r2SCAN+rVV10 gives monolayer InSe on Cu(100) an unrelaxed work of separation W_sep of 0.861 J/m², a vertical separation dz at the interface of 2.283 angstrom and a work function Φ of the contact of 4.627 eV.

r2SCAN+rVV10 gives the dicalcium nitride/1L molybdenum diselenide contact an unrelaxed work of separation W_sep of 1.50 J/m², a vertical separation dz at the interface of 2.66 angstrom, a work function Φ of the contact of 3.58 eV and a shift of the vacuum level caused by the 2D overlayer of 0.849 eV.

r2SCAN+rVV10 predicts that the platinum (111)/1L molybdenum disulfide contact has an unrelaxed work of separation W_sep of 1.099 J/m², a vertical separation dz at the interface of 2.388 angstrom, a work function Φ of the contact of 5.855 eV and a shift of the vacuum level caused by the 2D overlayer of -0.760 eV.

r2SCAN+rVV10 gives the zirconium nitride (100)/1L phosphorene contact an unrelaxed work of separation W_sep of 1.451 J/m², a vertical separation dz at the interface of 2.903 angstrom, a work function Φ of the contact of 2.207 eV and a shift of the vacuum level caused by the 2D overlayer of 2.012 eV.